Calculated properties

Compound  Symmetry  observed  Functional  Remark  Result
TaRhZn2  P4mm  -  r2SCAN  -  convex hull distance ΔE$_{hull}$ 110 meV/atom; energy of cohesion 4.38 eV/atom; total density of states (TDOS) at E$_F$ 0.28 per eV per atom; bare electronic specific heat coefficient γ 2.64 mJ/(mol K²); density ρ 11.65 g/cm³; formation energy E$_f$ calculated with spin–orbit coupling (SOC) -0.295 eV/atom
Ti-Nb-Ta-O glass (cation ratio Ti:Nb:Ta = 51:32:17)  -  -  r2SCAN+rVV10  a learned potential made the glass  vibrational entropy (300 K) 2.23 k_B per atom; zero point energy E$_{ZP}$ 73.1 meV/atom
AlTi$_4$C$_2$  Cmcm, orthorhombic  -  r2SCAN  -  convex hull distance ΔE$_{hull}$ 75 meV/atom; energy of cohesion 6.08 eV/atom; total density of states (TDOS) at E$_F$ 0.44 per eV per atom; bare electronic specific heat coefficient γ 7.35 mJ/(mol K²); density ρ 4.36 g/cm³
Ni$_6$Sc$_{12}$Si  Im$\bar{3}$, cubic  -  r2SCAN  -  convex hull distance ΔE$_{hull}$ 35 meV/atom; energy of cohesion 4.65 eV/atom; total density of states (TDOS) at E$_F$ 1.17 per eV per atom; bare electronic specific heat coefficient γ 52.4 mJ/(mol K²); density ρ 4.29 g/cm³
Sn$_3$Nb$_2$S$_2$Se$_8$  P3m1, trigonal  -  PBEsol+DMFT  -  γ 18.29 mJ/(mol K²)
ZnS  P3m1, trigonal  ZnS (sphalerite, F-43m): heat capacity 45.19 J/(mol K) (298.15 K)  r2SCAN  -  heat capacity at constant volume (50 K) 11.6 J/(mol K); heat capacity at constant volume (100 K) 25.4 J/(mol K); heat capacity at constant volume (200 K) 40.0 J/(mol K); heat capacity at constant volume (298 K) 45.0 J/(mol K); heat capacity at constant volume (600 K) 48.6 J/(mol K); heat capacity at constant volume (1000 K) 49.4 J/(mol K)
YCa$_6$S$_8$  Fm$\bar{3}$m, cubic  -  r2SCAN  -  convex hull distance ΔE$_{hull}$ 97 meV/atom; energy of cohesion 4.96 eV/atom; total density of states (TDOS) at E$_F$ 0.58 per eV per atom; bare electronic specific heat coefficient γ 20.4 mJ/(mol K²); density ρ 2.65 g/cm³
La8NiAg2  C2/m  -  r2SCAN  -  convex hull distance ΔE$_{hull}$ 30 meV/atom; energy of cohesion 3.93 eV/atom; total density of states (TDOS) at E$_F$ 0.87 per eV per atom; bare electronic specific heat coefficient γ 22.5 mJ/(mol K²); density ρ 6.88 g/cm³